First-principles data

At the r²SCAN with spin–orbit coupling level, conduction electrons in BiInTe$_{2}$ [R3m, rhombohedral] (remark: The undoped crystal's own electrons and holes change the coefficient by 10 μV/K or more up to 10²⁰ per cm³ at 300 K, up to 10²⁰ at 600 K and up to 10²⁰ at 900 K, and the second set's often at heavier doping and lower temperature too. Those values, of which some even have their sign reversed, hang on the overlap, and on giving electrons and holes the same relaxation time. r2SCAN can close a real gap. HSE06 gives these bands no gap) shows a Seebeck coefficient at 600 K (doping 1e+18 per cm³) of 16 μV/K, a Seebeck coefficient at 600 K (doping 1e+20 per cm³) of -62 μV/K and a Seebeck coefficient at 600 K (doping 1e+21 per cm³) of -75 μV/K.
According to DFT (r2SCAN), Tl$_{2}$ScIO$_{8}$ [Cmmm, orthorhombic] has a calculated least direct gap with spin-orbit coupling of 0.98 eV.